SSeTeZn₃ (Imm2) / PET-OMat-S (machine-learned potential) / minimum optical phonon frequency ω_min at the Γ point (imaginary modes negative): 54.02 1/cm
LaCuW2O8 (P-1) / r2SCAN / band gap pressure coefficient: -44.1 meV/GPa / calculated volume deformation potential of the band gap aV: 3.35 eV / calculated aV (lowest direct gap): 2.36 eV / bulk modulus of elasticity: 76.0 GPa
La5Bi4Sb (I4/m) / HSE06 / calculated E_gap: 0.00 eV
AlMnS₄Y (Imma), at 300 K / r2SCAN / phonon frequency at 50% of cumulative κ_lat (grain size 100 nm): 59 1/cm / phonon frequency at 90% of cumulative κ_lat (grain size 100 nm): 215 1/cm